DFT results

A Tm antisite on the Rb site in RbTmP₄O₁₂ (P2₁/c) was studied in r2SCAN with HSE06 band edges (remark: further charges may be stable), where its unpaired electrons outside 4f shells (charge +2) equals 0.00, its unpaired electrons outside 4f shells (charge +1) equals 1 and its unpaired electrons outside 4f shells (charge 0) equals 0.00.
A Pm substitutional on Sr in Sr₃Mg₂Cu₂As₄ (P3̄m1) (1a site at (0, 0, 0)) was studied in r2SCAN with HSE06 band edges, where its unpaired electrons outside 4f shells (charge +1) equals 0.00, its unpaired electrons outside 4f shells (charge 0) equals 1 and its unpaired electrons outside 4f shells (charge -1) equals 2.